Computed values

compound & space group & theory & result \\
\hline
Tl$_{2}$NiC$_{4}$N$_{4}$ & P2$_{1}$/c, monoclinic & r2SCAN meta-GGA & mean Bader charge (Tl) 0.82 e; mean Bader charge (Ni) 0.72 e; mean Bader charge (C) 0.84 e; mean Bader charge (N) -1.44 e \\
Ag$_{3}$S$_{2}$Br$_{2}$ & C2/m, monoclinic & r2SCAN meta-GGA & mean Bader charge (Ag) 0.53 e; mean Bader charge (S) -0.27 e; mean Bader charge (Br) -0.53 e \\
Cu$_{6}$SrP$_{2}$ & P4/mmm, tetragonal & r2SCAN meta-GGA & mean Bader charge (Sr) 1.46 e; mean Bader charge (Cu) 0.07 e; mean Bader charge (P) -0.95 e \\
Bi$_{6}$HfO$_{16}$P$_{2}$ & C2, monoclinic & r2SCAN meta-GGA & mean Bader charge (Bi) 1.99 e; mean Bader charge (Hf) 2.75 e; mean Bader charge (P) 3.86 e; mean Bader charge (O) -1.40 e \\
Ca2Ag3Al & Fmmm & r2SCAN meta-GGA & mean Bader charge (Ca) 1.39 e; mean Bader charge (Ag) -1.06 e; mean Bader charge (Al) 0.38 e \\
C$_{19}$H$_{14}$O$_{2}$S$_{3}$ & P$\bar{1}$, triclinic & r2SCAN+rVV10 & mean Bader charge (C) 0.04 e; mean Bader charge (H) 0.07 e; mean Bader charge (O) -1.15 e; mean Bader charge (S) 0.21 e \\
TaFeSr$_{2}$O$_{6}$ & P2$_{1}$/c, monoclinic & r2SCAN+U & mean Bader charge (Sr) 1.63 e; mean Bader charge (Fe) 1.96 e; mean Bader charge (Ta) 2.97 e; mean Bader charge (O) -1.37 e \\
AlGaSrBa & Amm2, orthorhombic & r2SCAN meta-GGA & mean Bader charge (Ba) 1.09 e; mean Bader charge (Sr) 1.28 e; mean Bader charge (Ga) -1.82 e; mean Bader charge (Al) -0.55 e \\